Cd2AsI (space group I-42d)
functional: HSE06
calculated Eg: 1.49 eV

A15 V3Ir
functional: PBEsol+DMFT
calculated Eg: 0.00 eV
measured: band gap 0 eV (A15, a metal, no gap)